Crystal  Symmetry  Functional  Result
NpCeSr2N4  #10  r2SCAN meta-GGA  unit-cell volume 135.5 Å³; number of formula units Z 1
AlHfSr2O6  #225  r2SCAN meta-GGA  unit-cell volume (40 atoms) 491.8 Å³; volume per atom 12.30 Å³
Hf2S  #194  PET-OMAD-S (machine-learned potential)  unit-cell volume 113.3 Å³; number of atoms in the cell 6; volume per atom 18.88 Å³
NaBa2ReO6  Fm-3m  r2SCAN meta-GGA  unit-cell volume 571.2 Å³; number of formula units Z 4
Ge2SnS2Te  #156  PET-MAD-S 1.6 (machine-learned potential)  unit-cell volume 151.4 Å³; number of atoms in the cell 6
Nb2Ba4O9  #176  r2SCAN+rVV10  unit-cell volume (Z = 2) 523.8 Å³; volume per atom 17.46 Å³
PbGe2Se2Te  #156  rMS-RPBEl  unit-cell volume (6 atoms) 158.5 Å³; volume per atom 26.41 Å³
GaInSe2  #186  optB88-vdW  unit-cell volume 226.2 Å³; number of formula units Z 2